First-principles data

Q: What does DFT-r2SCAN give for iridium-193 Mössbauer spectra of Ga4Ir5La2 in Fmmm?
A: The average isomer shift relative to Ir metal is -0.05 mm/s.